We ran HSE06+BSE on tetragonal lanthanum orthovanadate in I4_1/amd, tetragonal (remark: doubtful) and found that its binding energy Eb of the lowest-energy direct exciton is 1.319 eV, its E_opt (first bright exciton) is 3.654 eV and its refractive index at λ = 589 nm from the Bethe–Salpeter equation is 2.063.

We ran HSE06+BSE on C6H16O4P2 in P-1 (at 8 GPa) and found that its binding energy Eb of the lowest-energy direct exciton is 0.665 eV and its refractive index at λ = 589 nm from the Bethe–Salpeter equation is 1.970.